* La3CuSnSe7 (space group P63), N on Se's site, site 2b at 1/3 2/3 0.19: DD-RSH-CAM (remark: further charges may be stable) trap level E_t − E_v (0/-1) 0.97 eV, trap depth E_c − E_t (0/-1) 1.46 eV
* Sr2LaMoO6 (space group C2/m): r2SCAN+U spacing between the uppermost valence band and the next one of like spin 1.61 eV
* Mn2Pd4Cu3 (space group C2/m): r2SCAN Fermi-level DOS projected onto Mn 3d orbitals (per eV per Mn atom) 0.19, Fermi-level DOS projected onto Pd 4d orbitals (per eV per Pd atom) 0.14, Fermi-level DOS projected onto Cu 3d orbitals (per eV per Cu atom) 0.077
* Cs2PaSe3 (space group Cmcm): r2SCAN E_form -1.59 eV atom⁻¹
* BaHfBi2 (space group R-3m), under biaxial strain of +2% in the (0001) plane: optB88-vdW atomic volume 34.7 Å3/atom
* ScNbZn6 (space group P4/mmm): r2SCAN maximum ρλ over the transport axes 34.9 ×10⁻¹⁶ Ω m²
* Rb4Ce3ScSe8 (space group R-3m): r2SCAN+rVV10 E_form -1.96 eV atom⁻¹
* CaF2-type NiSi2 (111) with a cubic C (111) overlayer: r2SCAN+rVV10 (remark: this method missed its lab check) out-of-plane optical permittivity ε_∞,⊥ of the film 5.86